First-principles data

TM gives TaCuGa2 (space group P4/mmm) a cell volume per atom of 14 Å³/atom.